DFT results

Within r²SCAN, orthorhombic GaPd4Sc2Si (space group Amm2, No. 38) is found to have an occupation n_4p per Ga atom of 2.3, an occupied Ga 4p band center relative to the Fermi level of -3.26 eV, an occupation n_3p per Si atom of 2.9 and an occupied Si 3p band center relative to the Fermi level of -3.95 eV.

trigonal UTlNaF6 (space group P-31c, No. 163) was studied in r2SCAN+U, where its occupation n_5f per U atom equals 2.7, its DOS-weighted average of E − E_VBM over occupied U 5f states equals -1.33 eV, its occupation n_2p per F atom equals 5.5 and its DOS-weighted average of E − E_VBM over occupied F 2p states equals -4.99 eV.